Formula, Symmetry, Theory, Remark, Result
L12 FePt3, Pm-3m, DFT (r2SCAN), not the ground state, cell volume V (Z = 1) 58.88 Å³; volume per atom 14.72 Å³
AlP, P-6m2, DFT (PBEsol), -, cell volume 32.89 Å³; number of atoms in the cell 2; volume per atom 16.44 Å³